MPB, on r2SCAN+rVV10 with the gap of HSE06 predicts that triclinic SbSeS5 in P1, triclinic has a least pitch of two waveguides at 1550 nm of 1528 nm.